Laboratory data

As measured, Y is found to have a Sommerfeld coefficient of 8.2 mJ/(mol K²).